tetragonal La3Zn4Zr (space group #123)
functional: r2SCAN meta-GGA
V_zz at the Zr nucleus: 6.82 ×10²¹ V/m²
EFG asymmetry parameter η at the Zr site: 0.00
magnitude of the Zr quadrupole coupling constant: 29.0 MHz
highest zero-field quadrupole resonance frequency of the Zr nuclei: 8.70 MHz

monoclinic C3Ga3V4Zr2 (space group #15)
functional: r2SCAN meta-GGA
V_zz at the Zr nucleus: -1.72 ×10²¹ V/m²
EFG asymmetry parameter η at the Zr site: 0.45
magnitude of the Zr quadrupole coupling constant: 7.32 MHz
highest zero-field quadrupole resonance frequency of the Zr nuclei: 2.12 MHz

tetragonal CdMg2S5Zn2 (space group #119)
functional: r2SCAN meta-GGA
V_zz at the Zn nucleus: 1.36 ×10²¹ V/m²
EFG asymmetry parameter η at the Zn site: 0.38
magnitude of the Zn quadrupole coupling constant: 4.00 MHz
highest zero-field quadrupole resonance frequency of the Zn nuclei: 1.17 MHz

monoclinic AgMnSrTe3 (space group #11)
functional: r²SCAN+rVV10
V_zz at the Ag nucleus: 1.01 ×10²¹ V/m²
EFG asymmetry parameter η at the Ag site: 0.54
V_zz at the Sr nucleus: 2.35 ×10²¹ V/m²
EFG asymmetry parameter η at the Sr site: 0.83
magnitude of the Sr quadrupole coupling constant: 17.3 MHz
highest zero-field quadrupole resonance frequency of the Sr nuclei: 2.72 MHz

cubic Bi25FeO40 (space group #195)
functional: r²SCAN+U
V_zz at the Fe nucleus: 0.00 ×10²¹ V/m²

Li4Pd2TlGe (space group P-4m2)
functional: r2SCAN meta-GGA
V_zz at the Ge nucleus: 2.27 ×10²¹ V/m²
EFG asymmetry parameter η at the Ge site: 0.00
magnitude of the Ge quadrupole coupling constant: 10.8 MHz
highest zero-field quadrupole resonance frequency of the Ge nuclei: 1.80 MHz

monoclinic Au2NRhSr6 (space group #14)
functional: r2SCAN meta-GGA
V_zz at the Rh nucleus: -1.82 ×10²¹ V/m²
EFG asymmetry parameter η at the Rh site: 0.78
V_zz at the N nucleus: 1.04 ×10²¹ V/m²
EFG asymmetry parameter η at the N site: 0.58
magnitude of the N quadrupole coupling constant: 0.514 MHz
highest zero-field quadrupole resonance frequency of the N nuclei: 0.459 MHz

orthorhombic C2Nb2Ta (space group #71)
functional: r2SCAN meta-GGA
V_zz at the Ta nucleus: 33.8 ×10²¹ V/m²
EFG asymmetry parameter η at the Ta site: 0.04
magnitude of the Ta quadrupole coupling constant: 2592 MHz
highest zero-field quadrupole resonance frequency of the Ta nuclei: 555 MHz
V_zz at the Nb nucleus: -4.09 ×10²¹ V/m²
EFG asymmetry parameter η at the Nb site: 0.37

Ba6Rh2Te (space group P-31m)
functional: r2SCAN meta-GGA
V_zz at the Te nucleus: 0.25 ×10²¹ V/m²
EFG asymmetry parameter η at the Te site: 0.00

hexagonal Al3CuHf3IrRh (space group #174)
functional: r2SCAN meta-GGA
V_zz at the Rh nucleus: 15.8 ×10²¹ V/m²
EFG asymmetry parameter η at the Rh site: 0.00

rhombohedral CaHfO6Tl2 (space group #146)
functional: r2SCAN meta-GGA
V_zz at the Ca nucleus: 1.14 ×10²¹ V/m²
EFG asymmetry parameter η at the Ca site: 0.00
magnitude of the Ca quadrupole coupling constant: 1.13 MHz
highest zero-field quadrupole resonance frequency of the Ca nuclei: 0.242 MHz
V_zz at the Hf nucleus: 7.08 ×10²¹ V/m²
EFG asymmetry parameter η at the Hf site: 0.00

tetragonal Al3CuPr (space group #107)
functional: r2SCAN meta-GGA
V_zz at the Cu nucleus: 0.80 ×10²¹ V/m²
EFG asymmetry parameter η at the Cu site: 0.00
magnitude of the Cu quadrupole coupling constant: 4.25 MHz
highest zero-field quadrupole resonance frequency of the Cu nuclei: 2.13 MHz

ScCo4B4 (space group P42/nmc)
functional: r2SCAN meta-GGA
V_zz at the Sc nucleus: -2.37 ×10²¹ V/m²
EFG asymmetry parameter η at the Sc site: 0.00
magnitude of the Sc quadrupole coupling constant: 12.6 MHz
highest zero-field quadrupole resonance frequency of the Sc nuclei: 2.70 MHz
V_zz at the Co nucleus: -1.59 ×10²¹ V/m²
EFG asymmetry parameter η at the Co site: 0.39

Pd2Be (space group I4/mmm)
functional: r2SCAN meta-GGA
V_zz at the Pd nucleus: 1.20 ×10²¹ V/m²
EFG asymmetry parameter η at the Pd site: 0.00
magnitude of the Pd quadrupole coupling constant: 19.1 MHz
highest zero-field quadrupole resonance frequency of the Pd nuclei: 5.72 MHz
V_zz at the Be nucleus: -0.05 ×10²¹ V/m²
EFG asymmetry parameter η at the Be site: 0.00

monoclinic Cl2PdSe6 (space group #14)
functional: r²SCAN+rVV10
V_zz at the Cl nucleus: 17.5 ×10²¹ V/m²
EFG asymmetry parameter η at the Cl site: 0.07
magnitude of the Cl quadrupole coupling constant: 34.6 MHz
highest zero-field quadrupole resonance frequency of the Cl nuclei: 17.3 MHz

hexagonal B2GdRh3 (space group #191)
functional: r2SCAN meta-GGA
V_zz at the Gd nucleus: 24.0 ×10²¹ V/m²
EFG asymmetry parameter η at the Gd site: 0.00
magnitude of the Gd quadrupole coupling constant: 738 MHz
highest zero-field quadrupole resonance frequency of the Gd nuclei: 369 MHz
V_zz at the Rh nucleus: 4.63 ×10²¹ V/m²
EFG asymmetry parameter η at the Rh site: 0.71

hexagonal Ba4Nd4O15PtZn3 (space group #186)
functional: r2SCAN meta-GGA
V_zz at the Zn nucleus: 10.1 ×10²¹ V/m²
EFG asymmetry parameter η at the Zn site: 0.04
magnitude of the Zn quadrupole coupling constant: 29.9 MHz
highest zero-field quadrupole resonance frequency of the Zn nuclei: 8.98 MHz

tetragonal niobium oxytrichloride (space group #136)
functional: r²SCAN+rVV10
V_zz at the Nb nucleus: -23.7 ×10²¹ V/m²
EFG asymmetry parameter η at the Nb site: 0.16
magnitude of the Nb quadrupole coupling constant: 183 MHz
highest zero-field quadrupole resonance frequency of the Nb nuclei: 30.5 MHz
V_zz at the O nucleus: -0.67 ×10²¹ V/m²
EFG asymmetry parameter η at the O site: 0.45

monoclinic As3Bi4Te (space group #6)
functional: r²SCAN+rVV10
V_zz at the Te nucleus: -12.3 ×10²¹ V/m²
EFG asymmetry parameter η at the Te site: 0.61

CoFeSe4 (space group P21/c)
functional: r2SCAN meta-GGA
V_zz at the Co nucleus: -2.74 ×10²¹ V/m²
EFG asymmetry parameter η at the Co site: 0.29
magnitude of the Co quadrupole coupling constant: 27.9 MHz
highest zero-field quadrupole resonance frequency of the Co nuclei: 5.92 MHz
V_zz at the Fe nucleus: -3.03 ×10²¹ V/m²
EFG asymmetry parameter η at the Fe site: 0.46

Mg8Pd2In3 (space group Cmmm)
functional: r2SCAN meta-GGA
V_zz at the Pd nucleus: 3.43 ×10²¹ V/m²
EFG asymmetry parameter η at the Pd site: 0.92
magnitude of the Pd quadrupole coupling constant: 54.7 MHz
highest zero-field quadrupole resonance frequency of the Pd nuclei: 14.7 MHz

triclinic AgAt2Hg (space group #2)
functional: r²SCAN+rVV10
V_zz at the Ag nucleus: 1.54 ×10²¹ V/m²
EFG asymmetry parameter η at the Ag site: 0.58

tetragonal LiNbPt6 (space group #123)
functional: r2SCAN meta-GGA
V_zz at the Li nucleus: 0.04 ×10²¹ V/m²
EFG asymmetry parameter η at the Li site: 0.00
magnitude of the Li quadrupole coupling constant: 0.043 MHz
highest zero-field quadrupole resonance frequency of the Li nuclei: 0.022 MHz
V_zz at the Nb nucleus: -0.51 ×10²¹ V/m²
EFG asymmetry parameter η at the Nb site: 0.00

monoclinic Ca2Li3PaSe6 (space group #12)
functional: r2SCAN meta-GGA
V_zz at the Ca nucleus: 0.49 ×10²¹ V/m²
EFG asymmetry parameter η at the Ca site: 0.45
magnitude of the Ca quadrupole coupling constant: 0.481 MHz
highest zero-field quadrupole resonance frequency of the Ca nuclei: 0.101 MHz
V_zz at the Pa nucleus: -1.39 ×10²¹ V/m²
EFG asymmetry parameter η at the Pa site: 0.34